Ba2OI2 in Ibam, no. 72 by HSE06 => net magnetic moment 0.00 μB/formula unit
Ta2Fe4ZnGe in P4/mmm, no. 123 by r2SCAN+rVV10 => net magnetic moment 0.00 μB/formula unit
YIrGe in Pnma, no. 62 by r2SCAN => net magnetic moment 0.00 μB/formula unit
Fe9F31 in R3, no. 146 by r2SCAN+U => net magnetic moment 5.00 μB/formula unit
ZrFe2P2 in P-3m1, no. 164 by r2SCAN => net magnetic moment 0.00 μB/formula unit
delafossite-type CuTaN2 by r2SCANh => net magnetic moment 0.00 μB/formula unit
EuPdSn in Pnma, no. 62 by r2SCAN => net magnetic moment 0.00 μB/formula unit
Sc6Rh2Sn in Immm, no. 71 by r2SCAN => net magnetic moment 0.00 μB/formula unit
TiIn23Al8P32 in P-42m, no. 111 by r2SCANh (remark: the magnetic order is undecided) => net magnetic moment 1.00 μB/formula unit
Th3Al3Si in Imm2, no. 44 by PBEsol => net magnetic moment 0.00 μB/formula unit
TiV2Fe3 in P4/mmm, no. 123 by r2SCAN => net magnetic moment 2.07 μB/formula unit
Cu4CdZnSn2S8 in P-42m, no. 111 by r2SCAN => net magnetic moment 0.00 μB/formula unit
NiMnF6 in R-3 by r2SCAN+rVV10 (remark: the magnetic order is undecided) => net magnetic moment 1.00 μB/formula unit
PdSnSe in P2_13, no. 198 by r2SCAN => net magnetic moment 0.00 μB/formula unit
LiZnSi in P-6m2 by r2SCAN => net magnetic moment 0.00 μB/formula unit
MnGaGe in P4/nmm, no. 129 by r2SCAN-L (remark: other calculations of this phase find no net moment) => net magnetic moment 2.20 μB/formula unit
Ga3AlAs4 in I-42m, no. 121 by HSEsol => net magnetic moment 0.00 μB/formula unit
CuFeSeTe in Pmm2, no. 25 by HSE03 => net magnetic moment 0.00 μB/formula unit
CsSbSe2 in P2_1/c, no. 14 by r2SCAN+rVV10 => net magnetic moment 0.00 μB/formula unit
CrSb3S8 in R-3m, no. 166 by r2SCAN+rVV10 => net magnetic moment 1.92 μB/formula unit
ZnV2O6 in Pm, no. 6 by r2SCAN => net magnetic moment 0.00 μB/formula unit
Rb2AuTaS4 in C2, no. 5 by r2SCAN+rVV10 => net magnetic moment 0.00 μB/formula unit
LiOH·H2O in Amm2 by r2SCAN => net magnetic moment 0.00 μB/formula unit
MgC2O4·2H2O in Fddd, no. 70 by r2SCAN+D3 => net magnetic moment 0.00 μB/formula unit